We ran r2SCAN on Sr2Pd6PTe (Pmmn) and found that its Fermi-level DOS including spin-orbit effects is 0.32 per eV per atom.